Calculated properties

r2SCAN+rVV10 shifted to the HSE06 gap predicts that BiAtCl2 (space group C2/m) has an onset of direct absorption at 1 per μm of 3.12 eV, a calculated onset above band gap of 0.19 eV, an onset of direct absorption at 10 per μm of 3.46 eV, a direct absorption at 589 nm of 0.00 per μm and an efficiency of an ideal solar cell 0.5 μm thick by direct absorption of 3.5 %.

r2SCAN shifted to the HSE06 gap predicts that caesium hexafluorophosphate (space group R-3m) has an onset of direct absorption at 1 per μm of 10.80 eV, a calculated onset above band gap of 0.89 eV, an onset of direct absorption at 10 per μm of 11.25 eV, a direct absorption at 589 nm of 0.00 per μm and an efficiency of an ideal solar cell 0.5 μm thick by direct absorption of 0.0 %.